Simulation summary

HSEsol gives Be16 Sn1 Te32 Zn15 [I-4m2, no. 119] a M_tot of 0.00 μB per formula unit.